Calculated properties

Sc3Mg4Al in Immm was studied in DFT-r2SCAN, where its relative increase in electrical resistivity with temperature at 300 K equals 0.37 % per K, its electrical resistivity at 77 K equals 4.0 μΩ·cm, its 8 nm wire resistivity at 300 K along the best of three axes equals 41 μΩ·cm, its current-weighted MFP at 300 K equals 7.2 nm, its Drude lifetime τ_D at T = 300 K equals 16 fs and its carrier thermal conductivity at 300 K according to the Wiedemann–Franz law equals 26 W/m·K.

YCoAl2 in Cmcm was studied in DFT-r2SCAN, where its relative increase in electrical resistivity with temperature at 300 K equals 0.38 % per K, its electrical resistivity at 77 K equals 4.9 μΩ·cm, its 8 nm wire resistivity at 300 K along the best of three axes equals 34 μΩ·cm, its current-weighted MFP at 300 K equals 4.0 nm, its Drude lifetime τ_D at T = 300 K equals 10 fs and its carrier thermal conductivity at 300 K according to the Wiedemann–Franz law equals 20 W/m·K.

alpha2-Ti₃Al was studied in DFT-r2SCAN, where its relative increase in electrical resistivity with temperature at 300 K equals 0.39 % per K, its electrical resistivity at 77 K equals 5.5 μΩ·cm, its 8 nm wire resistivity at 300 K along the best of three axes equals 39 μΩ·cm, its current-weighted MFP at 300 K equals 6.0 nm, its Drude lifetime τ_D at T = 300 K equals 19 fs and its carrier thermal conductivity at 300 K according to the Wiedemann–Franz law equals 14 W/m·K.

Within DFT-r2SCAN, thiospinel CuZr₂S₄ is found to have a relative increase in electrical resistivity with temperature at 300 K of 0.37 % per K, an electrical resistivity at 77 K of 9.4 μΩ·cm, a 8 nm wire resistivity at 300 K along the best of three axes of 82 μΩ·cm, a current-weighted MFP at 300 K of 3.6 nm, a Drude lifetime τ_D at T = 300 K of 7.5 fs and a carrier thermal conductivity at 300 K according to the Wiedemann–Franz law of 12 W/m·K.